DFT results

GGA-PBEsol predicts that the vanadium tungsten nitride V$_{2}$WN$_{3}$ (P3) has a density of states within about 0.4 eV of the Fermi energy of 0.594 states/eV per atom.